Computed values

1. NaLiSc2Te4 in P4/mmm: PET-OMAD-S (machine-learned potential) volume of the unit cell (8 atoms) 203.9 Å³, volume per atom 25.49 Å³
2. Bi2SbS3 in P3m1: PBE+D3(BJ) conventional cell volume (Z = 2) 311.4 Å³
3. CrO in P42/mmc: CHGNet 0.3.0 (machine-learned potential) cell volume V 50.83 Å³, number of formula units Z 2
4. Hg2SSe in P-4m2: Stillinger-Weber (force field) unit cell volume 106.3 Å³, number of formula units Z 1